Simulation summary

We ran DFT-r2SCAN on Mg2Rh5GeB2 [P4/mbm] and found that its unit-cell volume is 253.4 Å³ and its number of atoms in the cell is 20.
When Ag₂TiCl₆ [R3̄] is calculated with PET-MAD-S 1.6 (machine-learned potential), the unit-cell volume (hexagonal axes) is 642.0 Å³ and the number of formula units Z is 3.
When CsTbS₂ [P6₃/mmc] is calculated with r²SCAN+rVV10, the cell volume (Z = 2) is 230.1 Å³.
When PtNiSi₂ [P4mm] is calculated with DFT-PBE, the cell volume V (4 atoms) is 53.42 Å³.
When LuInO₃ [Pnma] is calculated with MACE-MPA-0+D3(BJ) (machine-learned potential), the unit cell volume is 251.3 Å³ and the number of formula units Z is 4.
We ran DFT-HSE06 on Sr₂ZnAsSb [P2₁/m] and found that its cell volume V (Z = 2) is 315.3 Å³ and its volume per atom is 31.53 Å³.
We ran GFN1-xTB (tight binding) on AlGa₄P₄Sb [Cm] and found that its unit cell volume is 464.9 Å³ and its number of formula units Z is 2.
When K₇P [C2/c] is calculated with DFT-r2SCAN, the cell volume V is 2181 Å³ and the number of atoms in the cell is 32.